{"formula": "monoclinic Hg3S2Te", "sg": "Cc, monoclinic", "case": "chemically ordered, Cc", "xc": "r²SCAN", "relative energy E_rel (reference: Imm2 ordering) [meV/atom]": -2.156}